{"formula": "CoAuSe2", "sg": "No. 166", "xc": "DFT (r2SCAN)", "Fermi-level density of states [per eV per atom]": 0.047}
{"formula": "Sr2Ni3CuSi2", "sg": "P3m1", "xc": "DFT (r2SCAN)", "Fermi-level density of states [per eV per atom]": 0.47}
{"formula": "NaEu2AlP3", "sg": "No. 12", "xc": "DFT (r2SCAN)", "Fermi-level density of states [per eV per atom]": 0.34}
{"formula": "MgFe4As12", "sg": "Im-3", "xc": "DFT (r2SCAN)", "Fermi-level density of states [per eV per atom]": 0.28}